Computed values

## BeZn3TeS3 (Ima2)
r²SCAN results
energy at which optical absorption first reaches 10 per micrometre: 3.706 eV
reflectivity at 589 nm: 20.38 %
refractive index n (λ = 589 nm): 2.646
extinction coefficient k at 589 nm: 0.017
refractive index n (λ = 193 nm): 2.415
extinction coefficient k at 193 nm: 2.421

## CaNi4O6 (Cmcm)
r2SCAN+rVV10 results
remark: only rough, in a semimetal
ω_p,mid/ω_p,max (principal values): 0.75

## BaRuAs (P4/nmm, #129)
MACE-MPA-0 (machine-learned potential) results
softest optical mode frequency at q = 0 (negative if unstable): 55.62 cm^-1

## wurtz-kesterite Li₂ZnSnSe₄, Al-for-Sn substitution
r2SCAN with HSE06 band edges results
number of unpaired electrons (q = +1): 0.00
number of unpaired electrons (q = 0): 1
number of unpaired electrons (q = -1): 0.00

## Mg5Rh2 (P63/mmc), (10-10) surface, ending in Mg over 2 Rh
r²SCAN results
electron work function: 3.90 eV

## Ti₃CoNi₂ (P4/mmm, #123)
r²SCAN results
total magnetic moment per atom: 0.02 μB per atom

## Gd₂ZrO₅ (P2₁/c, #14)
HSE06 results
theoretical lowest direct bandgap: 5.53 eV
volumetric mass density: 7.30 g/cm^3
energy relative to competing phases: 39 meV/atom

## PdBi (P6₃/mmc, #194)
r²SCAN results
EPC constant λ: 0.46
relative contribution of the three lowest phonon branches to λ: 51 %
superconducting T_c: 0.36 K
T_c (anisotropic): 0.40 K
McMillan T_c: 0.41 K
Allen–Dynes T_c: 0.42 K
experiment: PdBi (α, P21): superconducting temperature 3.7 K (single crystal, tunnel diode oscillator)